Computed values

Compound; Space group; Theory; Result
CuInZrTe3 (copper indium zirconium telluride); #62; r2SCAN+rVV10; "E_above_hull 62 meV/atom; atomisation energy per atom 3.99 eV/atom; total DOS at the Fermi energy 0.02 per eV per atom; unrenormalized Sommerfeld coefficient γ0 0.36 mJ/(mol K²); mass per unit volume 6.46 g/cc; E_form (SOC) -0.603 eV/atom"
intermetallic NiRhPdSn; #119; DFT (r2SCAN); "E_above_hull 55 meV/atom; atomisation energy per atom 4.66 eV/atom; total DOS at the Fermi energy 0.65 per eV per atom; unrenormalized Sommerfeld coefficient γ0 6.12 mJ/(mol K²); mass per unit volume 10.88 g/cc; E_form (SOC) -0.289 eV/atom"
intermetallic V2Rh; #12; DFT (r2SCAN); "E_above_hull 87 meV/atom; atomisation energy per atom 5.23 eV/atom; total DOS at the Fermi energy 0.81 per eV per atom; unrenormalized Sommerfeld coefficient γ0 5.73 mJ/(mol K²); mass per unit volume 8.36 g/cc"
intermetallic Zr3Ni2RuGa3; #189; DFT (r2SCAN); "E_above_hull 36 meV/atom; atomisation energy per atom 5.24 eV/atom; total DOS at the Fermi energy 0.30 per eV per atom; unrenormalized Sommerfeld coefficient γ0 6.39 mJ/(mol K²); mass per unit volume 8.09 g/cc"